Formula	Space group	System	Functional	Remark	Result
O1-NiO2	P-3m1	Gd on Ni's site	HSE06	further charges may be stable; 4f levels left out	(+/2+) CTL above the VBM 1.40 eV; (+/2+) CTL below the CBM 1.08 eV; (-/+) CTL above the VBM 1.51 eV; (-/+) CTL below the CBM 0.97 eV
α-AgGaO2	R-3m	C on O's site	HSE06	further charges may be stable	(3+/4+) CTL above the VBM 0.11 eV; (3+/4+) CTL below the CBM 1.91 eV; (2+/3+) CTL above the VBM 0.52 eV; (2+/3+) CTL below the CBM 1.50 eV; (0/2+) CTL above the VBM 1.02 eV; (0/2+) CTL below the CBM 1.00 eV
RbH2PO2	Pnma, no. 62	F atom occupying an O lattice site (F_O)	r2SCAN with HSE06 band edges	-	(-/+) CTL above the VBM 3.88 eV; (-/+) CTL below the CBM 2.90 eV
CuHg2BS4	I-4, no. 82	Li atom occupying a Hg lattice site (Li_Hg), on the 2c site with fractional coordinates (0, 0.5, 0.25)	HSE06	-	(-/0) CTL above the VBM 0.03 eV; (-/0) CTL below the CBM 1.23 eV
alpha-quartz-type GaAsO4	P3121	interstitial Ga	HSE06	further charges may be stable	(+/3+) CTL above the VBM 3.11 eV; (+/3+) CTL below the CBM 2.29 eV; (0/+) CTL above the VBM 5.25 eV; (0/+) CTL below the CBM 0.16 eV
orthorhombic Bi2Se3	Pnma	F on Se's site, site 4c at 0.22 0.25 0.3	r2SCAN+rVV10 with HSE06 band edges	further charges may be stable	(-/+) CTL above the VBM 1.47 eV; (-/+) CTL below the CBM 0.06 eV
Ba3Nb2O2(PO4)4	P-1, no. 2	K atom occupying a Ba lattice site (K_Ba), Wyck. 2i, x/a = 0.51, y/b = 0.77, z/c = 0.41	DD-RSH-CAM	further charges may be stable	(-/0) CTL above the VBM 2.30 eV; (-/0) CTL below the CBM 4.91 eV
M'-YTaO4	P2/c, no. 13	Y-on-Ta antisite (Y_Ta)	HSE06	further charges may be stable	(-/0) CTL above the VBM 1.12 eV; (-/0) CTL below the CBM 4.56 eV; (2-/-) CTL above the VBM 1.41 eV; (2-/-) CTL below the CBM 4.27 eV
beta-Si3N4	P6_3/m, no. 176	Al atom occupying a Si lattice site (Al_Si)	r2SCAN with HSE06 band edges	-	(-/0) CTL above the VBM 0.86 eV; (-/0) CTL below the CBM 4.90 eV
InAlN2	Pna2_1, no. 33	H at an interstitial site (H_i)	r2SCAN with HSE06 band edges	-	(0/+) CTL above the VBM 2.75 eV; (0/+) CTL below the CBM 0.03 eV
KNaLaNbO5	P4/nmm	O vacancy, site 8j at 0.02 0.02 0.68	DD-RSH-CAM	further charges may be stable	(+/2+) CTL above the VBM 4.79 eV; (+/2+) CTL below the CBM 1.97 eV; (0/+) CTL above the VBM 5.16 eV; (0/+) CTL below the CBM 1.60 eV
alpha-Al2O3	-	La–Zn complex (La_Al–Zn_Al)	r2SCAN	-	(0/+) CTL above the VBM 0.22 eV; (-/0) CTL above the VBM 1.09 eV